Simulation summary

ruarsite (RuAsS) (P21/c, No. 14) was studied in DFT-HSE06, where its calculated E_g (direct) equals 2.028 eV.